Cd3Hg3Se5Te [C2/m] / PBEsol / unit cell volume (Z = 2): 563.1 Å³